Computed values

formula & symmetry & functional & energy of mixing from InN and ScN in the F-43m structure [meV/atom] \\
\hline
InSc₃N₄ & P-43m & RPA@r2SCAN & -1.287 \\